Simulation summary

BaReIr5P2 (barium rhenium iridium phosphide) (No. 123) by r²SCAN -> total spin moment 0.00 μB/formula unit
FePtCo2Mn8 intermetallic (No. 6) by GGA-PBEsol (remark: doubtful) -> total magnetic moment 0.14 μB/formula unit
K4Ni3F10 (potassium nickel fluoride) (No. 139) by r2SCAN+U -> net magnetic moment 0.00 μB/formula unit
CoNi4Zn2Si8 (cobalt nickel zinc silicide) (No. 12) by r²SCAN -> magnetic moment per formula unit 0.00 μB
Rb2Se2 (rubidium selenide) (No. 189) by r²SCAN -> net moment 0.00 μB/formula unit
CoPtFe (I4mm) by GGA-PBE -> total spin moment per formula unit 4.87 μB
MnFeAl4N6 (manganese iron aluminum nitride) (No. 160) by r²SCAN -> total magnetic moment per formula unit 0.00 μB
Ni2Au (Fd-3m) by r²SCAN (remark: the magnetic order is undecided) -> magnetic moment 1.06 μB/formula unit
MgGe2N2 (No. 164) by r2SCAN+rVV10 -> M_tot 0.00 μB per formula unit
SrAcCuH6 (I4mm) by r2SCANh -> magnetic moment 0.00 μB per formula unit
CoNi8Ir2 intermetallic (No. 12) by r²SCAN -> net magnetic moment 9.10 μB per formula unit
CsBO2 (No. 36) by r²SCAN -> magnetic moment 0.00 μB per formula unit
Fe2Pd7 intermetallic (No. 69) by optPBE-vdW -> total spin moment 8.62 μB/formula unit
KTlCr2F6 (potassium thallium chromium fluoride) (No. 225) by AM05 (remark: another spin order may be lower) -> net moment per formula unit 8.0 μB
HfGeF8 (No. 15) by r2SCAN+rVV10 -> net moment per formula unit 0.00 μB
Mg2W3O8 (P63mc) by HSE -> magnetic moment 0.00 μB/formula unit
TbAsS (No. 62) by r²SCAN (remark: 4f moments left out) -> magnetic moment per formula unit 0.00 μB
NbPtIn intermetallic (No. 189) by r²SCAN -> net magnetic moment 0.00 μB per formula unit
Zn3Ga2Se6 (zinc gallium selenide) (No. 5) by HSE -> total spin moment per formula unit 0.00 μB
Li2MgBr4 (lithium magnesium bromide) (No. 65) by r2SCAN+rVV10 -> total magnetic moment 0.00 μB per formula unit
Li15Y3Cu2 (P4/mmm) by r²SCAN -> total magnetic moment 0.00 μB per formula unit
orthorhombic GeS2 (No. 43) by r2SCAN+rVV10 -> magnetic moment 0.00 μB/formula unit
BaSr2VF8 (barium strontium vanadium fluoride) (No. 10) by r2SCAN+U -> magnetic moment 0.00 μB per formula unit
Ag18MnN6Se5O18 (No. 1) by HSEsol (remark: the magnetic order is undecided) -> total magnetic moment 1.00 μB per formula unit